{"compound": "alpha-GeTe", "space_group": "R3m, no. 160", "method": "DFT-r2SCAN", "formation energy [eV/atom]": -0.03, "measured": "formation enthalpy -33.5 kJ/mol"}
{"compound": "Co2Ge2Si", "space_group": "P-3m1", "method": "DFT-r2SCAN", "density [g/cm³]": 7.53, "cohesive energy [eV/atom]": 4.44, "states at Fermi level [per eV per atom]": 0.438}
{"compound": "alpha-SnSe", "method": "optB86b-vdW", "net magnetic moment [μB/atom]": 0.00}
{"compound": "tetragonal CuCsC2", "space_group": "P42/mmc, no. 131", "method": "DFT-r2SCAN", "density [g/cm³]": 3.27, "energy above competing phases [meV/atom]": 265, "cohesive energy [eV/atom]": 4.73}
{"compound": "orthorhombic GaHgAgSe3", "space_group": "C2221, no. 20", "method": "r²SCAN+D4", "formation energy [eV/atom]": -0.43}
{"compound": "rhombohedral Ni2ThSi", "space_group": "R-3m, no. 166", "method": "DFT-r2SCAN", "net magnetic moment [μB/atom]": 0.00}
{"compound": "BN", "space_group": "F-43m", "system": "-1% biaxial strain in the (110) plane", "method": "DFT-PBEsol", "lowest optical phonon at the zone centre (negative if imaginary) [cm⁻¹]": 1053, "mean lattice thermal conductivity at 300 K [W/(m K)]": 952.8, "mean lattice thermal conductivity at 300 K with a single isotope of each element [W/(m K)]": 1991, "measured": "unstrained BN (cubic, F-43m): thermal conductivity 6 W/(cm K) (300 K)"}
{"compound": "orthorhombic UCsO3I", "space_group": "Cmcm, no. 63", "method": "DFT-r2SCAN", "formation energy [eV/atom]": -2.76}
{"compound": "trigonal Li2NaBr3", "space_group": "P-3m1, no. 164", "method": "r²SCAN, at 300 K with vibrations", "volume at 300 K with vibrations by r2SCAN [Å³ per atom]": 23.62}
{"compound": "Na3As-type Na3Sb", "system": "under biaxial strain of -2% in the (0001) plane", "method": "GW (G₀W₀@PBE)", "calculated smallest direct gap [eV]": 0.988, "measured": "Na3Sb (hexagonal, P63/mmc): band gap 1.1 eV (n-type photocathode)"}
{"compound": "orthorhombic NbTaCN", "space_group": "Pmm2, no. 25", "system": "superlattice, 1/1 stacking", "method": "r²SCAN+SOC", "density of states within about 0.4 eV of the Fermi level [states/eV per atom]": 0.511}
{"compound": "Si2N2O", "space_group": "Cmc21", "method": "DFT-PBEsol", "mean electron effective mass [m_e]": 0.63}
{"compound": "rhombohedral ordered NaCd0.75Zn0.25F3", "space_group": "R3, no. 146", "method": "DFT-r2SCAN", "density [g/cm³]": 4.39, "energy above competing phases [meV/atom]": 25, "cohesive energy [eV/atom]": 3.65}
{"compound": "tetragonal RhLaGe3", "space_group": "I4mm, no. 107", "method": "PET-OMat-S (machine-learned potential)", "formation energy [eV/atom]": -0.76}
{"compound": "tetragonal ordered AlAs0.5Sb0.5", "space_group": "P-4m2, no. 115", "system": "under biaxial strain of +1.5% in the (001) plane", "method": "DFT-PBEsol", "calculated smallest direct gap [eV]": 0.607}
{"compound": "VO2(M1)", "space_group": "P21/c, no. 14", "system": "spin polarisation off", "method": "DFT-r2SCAN", "density [g/cm³]": 4.74, "cohesive energy [eV/atom]": 6.02, "measured": "VO2 (P21/c): density 4.65 g/cm³ (specific gravity), cohesive energy 5.96 eV per atom (heats of formation)"}
{"compound": "tetragonal HfTiCP", "space_group": "P4/mmm, no. 123", "method": "SevenNet-0 (machine-learned potential)", "lowest optical phonon at the zone centre (negative if imaginary) [cm⁻¹]": -289.4}
{"compound": "KZnSb", "space_group": "P63/mmc", "method": "DFT-PBE", "density [g/cm³]": 3.87, "cohesive energy [eV/atom]": 1.97}
{"compound": "tetragonal In8IrLa2", "space_group": "P4/mmm, no. 123", "method": "isotropic Eliashberg theory in PBEsol", "superconducting temperature by isotropic Eliashberg theory [K]": 0.0}
{"compound": "orthorhombic VRbBr3", "space_group": "C2221, no. 20", "method": "r²SCAN+rVV10", "density [g/cm³]": 4.29, "energy above competing phases [meV/atom]": 33, "cohesive energy [eV/atom]": 3.62}
{"compound": "rhombohedral CsGeCl3", "method": "r²SCAN+rVV10", "net magnetic moment [μB/atom]": 0.00}
{"compound": "orthorhombic Al3Pt5", "space_group": "Pbam, no. 55", "method": "DFT-r2SCAN", "density [g/cm³]": 15.09, "energy above competing phases [meV/atom]": -6, "cohesive energy [eV/atom]": 5.86, "states at Fermi level [per eV per atom]": 0.29, "measured": "density 15.342 g/cm³ (X-ray)"}
{"compound": "cubic CoMnAs", "space_group": "F-43m, no. 216", "method": "DFT-r2SCAN", "net magnetic moment [μB/atom]": 1.00}
{"compound": "β-Sn", "system": "under biaxial strain of -1.6% in the (001) plane", "method": "DFT-PBEsol", "lowest optical phonon at the zone centre (negative if imaginary) [cm⁻¹]": 48.04}